Simulation summary

As measured, LaNi2Si2 (I4/mmm) has a = 4.111, c = 9.69 Å (BaAl4 type).
Q: What does DFT (PBEsol) give for LaNi2Si2 (I4/mmm)?
A: The theoretical density is 6.535 g/cm^3, the ⟨dNN⟩ is 2.487 Å, the unit-cell edge length a is 4.072 Å, the c lattice constant is 9.577 Å and the average nearest-neighbor distance at the 16-coordinate La site is 3.146 Å.

Task: estimate the r²SCAN+rVV10 result for In2GeSe4 (C2/m).
Answer: theoretical density 5.89 g/cm^3, energy relative to the most stable decomposition products 64 meV atom⁻¹ and E_coh 3.38 eV/atom

Q: What does r²SCAN+rVV10 give for LiBiO2(OH)2 (P21/c)?
A: The theoretical density is 6.04 g/cm^3, the energy relative to the most stable decomposition products is 11 meV atom⁻¹ and the E_coh is 3.80 eV/atom.

Task: estimate the DFT (r2SCAN) result for Mg16B144PN15 (R3m).
Answer: theoretical density 2.59 g/cm^3, energy relative to the most stable decomposition products 11 meV atom⁻¹ and E_coh 6.06 eV/atom